Calculated properties

CuIr3Pd2 (space group P-3m1) (pressure: 3 GPa) was studied in r²SCAN+SOC, where its density of states within about 0.2 eV of the Fermi energy equals 1.214 states/eV per atom.
PbBAsO5 (space group P31) (at 300 K) was studied in r2SCAN, where its phonon frequency below which 90% of the heat is carried equals 641 1/cm.
Hg5Pb2SeTe6 (space group R3m) was studied in PBEsol, where its cell volume per atom equals 28 Å^3/atom.
Within r²SCAN+U, Rb4K2Fe2O5 (space group C2/m) is found to have an elastic stiffness C44 of 11.4 GPa, an elastic stiffness C55 of 22.9 GPa, an elastic stiffness C66 of 13.7 GPa, an elastic stiffness C15 of 10.6 GPa, an elastic stiffness C25 of -1.7 GPa and an elastic stiffness C35 of 7.3 GPa.